| formula | space group | functional | remark | result |
|---|---|---|---|---|
| Pb6SSeTe4 | #8 | r2SCAN+rVV10 | - | cell volume (Z = 2) 767.1 Å³ |
| orthorhombic GeS2 | Fdd2 | GGA-PBE | it relaxed far from the starting structure | cell volume 2140 Å³; number of formula units Z 24; volume per atom 29.72 Å³ |
| layered perovskite MoSr2O4 | - | DFT-LDA | - | cell volume 188.1 Å³; number of atoms in the cell 14; volume per atom 13.44 Å³ |
| CuNaTe | #62 | r2SCAN meta-GGA | - | cell volume (Z = 4) 262.1 Å³; volume per atom 21.84 Å³ |
| Li3PTe2Se2 | #7 | r2SCAN meta-GGA | - | cell volume (Z = 2) 424.3 Å³ |
| Ta17AgLi18O36 | #38 | r2SCAN meta-GGA | - | cell volume (Z = 2) 1380 Å³; volume per atom 9.580 Å³ |
| K3CsCl4 | #221 | GGA-PBE | - | cell volume 286.8 Å³; number of formula units Z 1; volume per atom 35.86 Å³ |
| AlSnMn | #131 | r2SCAN meta-GGA | doubtful | cell volume 113.5 Å³; number of formula units Z 2 |
| TiMn2O4 | #164 | r2SCAN+U | - | cell volume 175.3 Å³; number of formula units Z 2 |
| Os4MoB5 | #187 | r2SCAN meta-GGA | - | cell volume 104.8 Å³; number of formula units Z 1 |
| Ca6SO2I6 | #162 | r2SCAN+D3(BJ)-ATM | - | cell volume 431.2 Å³; number of formula units Z 1 |
| CdRhZr4 | #123 | r2SCAN meta-GGA | - | cell volume 125.7 Å³; number of formula units Z 1 |
| NiNdAs | #194 | GGA-PBE | - | cell volume (Z = 2) 119.0 Å³; volume per atom 19.84 Å³ |
| HoHSe | #187 | r2SCAN meta-GGA | - | cell volume 48.66 Å³; number of formula units Z 1; volume per atom 16.22 Å³ |
| Sn5C | #164 | r2SCAN meta-GGA | - | cell volume (Z = 8) 1564 Å³ |
| Co3Mo2Si Laves phase | - | r2SCAN meta-GGA | - | cell volume 142.8 Å³; number of formula units Z 2; volume per atom 11.90 Å³ |
| PdSr2LiH5 | #123 | HSE06 hybrid DFT | - | cell volume 117.8 Å³; number of formula units Z 1 |
| RhCrNb2 | #123 | GGA-PBEsol | - | cell volume (Z = 1) 59.74 Å³; volume per atom 14.93 Å³ |
| SnInCuTe3Se | #1 | r2SCAN meta-GGA | - | cell volume 221.6 Å³; number of formula units Z 1; volume per atom 31.65 Å³ |
| CaBaOS | #160 | SevenNet-l3i5+D3(BJ) (machine-learned potential) | - | cell volume (hexagonal axes) 262.8 Å³; number of formula units Z 3 |
| Ga2AlP2N | P3m1 | GGA-PBEsol | - | cell volume (Z = 1) 102.4 Å³; volume per atom 17.06 Å³ |
| GeHF5 | Cc | r2SCAN+rVV10 | - | cell volume (28 atoms) 372.4 Å³ |
| SnZnPt2 | #216 | r2SCAN meta-GGA | - | cell volume (Z = 4) 265.1 Å³ |
| Ni2MnTe3 | P63/mmc | r2SCAN+rVV10 | - | cell volume 243.0 Å³; number of formula units Z 2 |
| Sn3V2Se10 | #164 | r2SCAN+D3(BJ) | - | cell volume (Z = 1) 358.6 Å³ |
| Al2SbTe | #164 | r2SCAN+rVV10 | - | cell volume 244.2 Å³; number of atoms in the cell 8 |
| PtTe2 | P-3m1 | PET-MAD-S 1.6 (machine-learned potential) | doubtful: it relaxed to a cell whose proportions differ from the given one's by over 8% | cell volume 79.61 Å³; number of atoms in the cell 3 |
| cubic double perovskite WMgBa2O6 | - | AM05 | - | cell volume 529.2 Å³; number of formula units Z 4; volume per atom 13.23 Å³ |
| Ca2Ga2Al | C2/m | r2SCAN meta-GGA | - | cell volume 467.0 Å³; number of formula units Z 4 |
| Pb2NaRbSb2 | #8 | r2SCAN meta-GGA | - | cell volume 441.0 Å³; number of formula units Z 2 |
| B3 AgCl | - | PET-OMat-S (machine-learned potential) | - | cell volume 221.5 Å³; number of formula units Z 4; volume per atom 27.69 Å³ |
| TiTaH3 | Pmm2 | GGA-PBEsol | - | cell volume (5 atoms) 41.40 Å³ |